Simulation summary

Formula  Symmetry  System  Method  Remark  Result
NdRu3B2  P6/mmm  -  DFT (r2SCAN)  metallic, and in good metals electrons carry most of the heat  B/G ratio 2.10; longitudinal wave velocity 6.22 km s⁻¹; shear-wave speed cs 3.36 km s⁻¹; average sound velocity 3.75 km s⁻¹; Debye characteristic temperature 470 K; theoretical minimum κL 1.3 W/m·K
Bi2S6O21  P-1  -  r²SCAN shifted to the HSE06 gap + spin-orbit coupling  -  n(0) 1.76; ε∞ 3.08; 589 nm refractive index 1.78; birefringence in the long-wavelength limit 0.036; birefringence value (Δn) at λ = 589 nm 0.040; Abbe number 37
NH4In(C2O4)2·2H2O  P6_222  -  r²SCAN+rVV10 and r²SCAN  -  11 component of the elastic stiffness tensor in Voigt notation 60.0 GPa; 12 component of the elastic stiffness tensor in Voigt notation 37.0 GPa; 13 component of the elastic stiffness tensor in Voigt notation 40.7 GPa; 33 component of the elastic stiffness tensor in Voigt notation 53.4 GPa; 44 component of the elastic stiffness tensor in Voigt notation 10.6 GPa
monoclinic Ta2Se3(10-1)/trigonal samarium oxysulfide (0001) stack  -  -  r²SCAN+rVV10  this method failed a lab check: work of separation  separation work 0.56 J m-2
In6AlAs7  I-4m2  -  DFT (PBEsol)  -  K0 58 GPa
amorphous Zn71Ga15In14 oxide  -  -  r²SCAN+rVV10  a learned potential made the glass  isochoric specific heat capacity from harmonic phonons at 500 K 0.534 J g⁻¹ K⁻¹; isochoric specific heat capacity from harmonic phonons at 600 K 0.549 J g⁻¹ K⁻¹
cubic Sc2O3  -  Cr in an interstitial position  DD-RSH-CAM  further charges may be stable  mean energy of the phonons coupled to hole capture by a centre of charge +2 71 meV
MgFe2NbO6  P1  -  r²SCAN+U  -  B/G ratio 2.30; longitudinal wave velocity 7.30 km s⁻¹; shear-wave speed cs 3.83 km s⁻¹; average sound velocity 4.28 km s⁻¹; Debye characteristic temperature 577 K; theoretical minimum κL 1.7 W/m·K
Ca6Ag2Ga  Fmmm  -  DFT (r2SCAN)  -  resistivity–mean free path product along the worst axis 41.9 ×10⁻¹⁶ Ω m²
HgCd2Te3  Cc  -  HSE06 + spin-orbit coupling  -  ratio of electrical conductivity to relaxation time along the highest-conductivity axis at 600 K without doping 0.0029 ×10¹⁸ per Ω m s; ratio of electrical conductivity to relaxation time along the highest-conductivity axis at 900 K without doping 0.052 ×10¹⁸ per Ω m s; second-largest eigenvalue of the σ/τ tensor at zero doping and 600 K 0.0029 ×10¹⁸ per Ω m s; second-largest eigenvalue of the σ/τ tensor at zero doping and 900 K 0.052 ×10¹⁸ per Ω m s; σ/τ (no doping, third principal direction, T = 600 K) 0.0029 ×10¹⁸ per Ω m s; σ/τ (no doping, third principal direction, T = 900 K) 0.052 ×10¹⁸ per Ω m s
Ag2PdSnF8  P-1  -  DFT (r2SCAN)  -  effective mass of electrons 4.30 m_e
ZnCN2  I-42d  -  strained cells' levels (r²SCAN, without spin-orbit coupling)  -  hole deformation potential 1.1 eV
CaLaMnSnO6  P1  -  r²SCAN+U  -  K0 156 GPa
face-centered cubic aluminum(110)/monoclinic strontium dialuminate (001) stack  -  -  r²SCAN+rVV10  -  d_min (film–substrate) 1.76 Å; interfacial dipole energy 0.233 eV
Ag2BeGeSe4  I-4  Ag vacancy, site 2a at 0 0 0  DD-RSH-CAM  -  acceptor ionization energy (0/1-) 0.06 eV; charge-state transition level (0/1-) under the CBM 2.01 eV
BaNiTiO4  P1  -  r²SCAN+U  -  E_form -2.76 eV per atom
K2NiNp3O12  P-1  -  r²SCAN+U  -  modulus of the Ni atomic spin moment with SO coupling 1.67 μB; total spin moment (SOC included) 2.94 μB per formula unit
YMg5Pt  Cmcm  -  DFT (r2SCAN)  -  shortest Mg–Pt distance 2.69 Å; shortest Y–Pt distance 2.92 Å; smallest magnesium–magnesium separation d_min 3.00 Å
ordered Hf0.25Zr0.75F2  R3m  -  v2-sregTM  -  effective mass of electrons 0.98 m_e
NpNbO4  C2/c  -  r²SCAN+U  -  ΔE_hull 0.0 meV atom⁻¹; density 8.09 g/cm3
PbHfS3  Pnma  -  HSE06 + spin-orbit coupling  -  Seebeck coefficient at zero doping and 900 K with 1/τ(E) ∝ DOS(E) -191 μV K⁻¹
TaNiGa  P-6m2  -  DFT (r2SCAN)  -  calculated electronic band gap 0.00 eV
BaSrGeTe5  P1  -  DFT (PBEsol)  -  calculated electronic band gap 0.00 eV
SrCa2Ge  Cmcm  -  DFT (r2SCAN)  -  (Vxx − Vyy)/Vzz at the Sr site 0.19; (Vxx − Vyy)/Vzz at the Ca site 0.95